Calculated properties

| compound | space group | method | result |
|---|---|---|---|
| Rb2Pt3S4 | Fmmm | SevenNet-0 (machine-learned potential) | volume of the unit cell (36 atoms) 971.3 Å³; volume per atom 26.98 Å³ |
| ordered Hf0.5Ti0.5NiSi4 | P2/m | r²SCAN+rVV10 | unit cell volume 179.2 Å³; number of atoms in the cell 12; volume per atom 14.93 Å³ |